Computed values

| Formula | Symmetry | System | Method | Remark | Result |
|---|---|---|---|---|---|
| Ti2Ta2NbRu5 | P4/mmm | (101) facet, thickness t = 12.0 Å | HISS | - | mean density of states in a window of roughly ±0.2 eV centred on E_F 0.392 states/eV per atom |
| AgVF6 | C2/m | negative charge carriers (e⁻) | HSE06 with spin–orbit coupling | The electrons are so heavy that they may hop rather than move in bands, which the calculation assumes | peak τ-scaled power factor σS²/τ at 300 K 9.2 ×10¹⁰ W/(m K² s); peak τ-scaled power factor σS²/τ at 600 K 8.2 ×10¹⁰ W/(m K² s); peak τ-scaled power factor σS²/τ at 900 K 6.2 ×10¹⁰ W/(m K² s) |
| Lu2Ge2O7 | P-1 | Va(Lu), crystallographic site 2i, (x, y, z) = (0.23, 0.45, 0.24) | r²SCAN with HSE06 band edges | further charges may be stable | (+2/+3) charge transition level above the VBM 0.24 eV; (+2/+3) charge transition level below the CBM 5.07 eV; (+1/+2) charge transition level above the VBM 0.71 eV; (+1/+2) charge transition level below the CBM 4.59 eV; (0/+1) charge transition level above the VBM 1.14 eV; (0/+1) charge transition level below the CBM 4.16 eV |
| Mo4Co2CuNi | Pmm2 | - | HSE06 hybrid DFT | - | calculated bandgap 0.00 eV |
| ordered Hg0.5Cd0.5Te | P-4m2 | Va(Cd) | HSE06 hybrid DFT | further charges may be stable | (0/+2) charge transition level above the VBM 0.10 eV; (0/+2) charge transition level below the CBM 0.62 eV; (-2/0) charge transition level above the VBM 0.38 eV; (-2/0) charge transition level below the CBM 0.34 eV |
| Mg2Cd3TeS4 | I-4m2 | Fe(Mg), under the most favorable growth conditions for the defect | r²SCAN+rVV10 with HSE06 band edges | - | formation energy at the VBM for charge state +1 -0.03 eV; formation energy at the VBM for charge state 0 0.26 eV; formation energy at the VBM for charge state -1 2.30 eV |
| Sc4RuPd2Zn | R-3m | - | DFT-LDA | - | V/N 16.6 Å³ per atom |
| Ni7Zn2Ga3 | Fmmm | - | r2SCAN meta-GGA | - | absorption cross section per unit volume of a small sphere in water from 400 to 700 nm 23 μm²/μm³; absorption cross section per unit volume of a small sphere in water from 700 to 1350 nm 4.9 μm²/μm³ |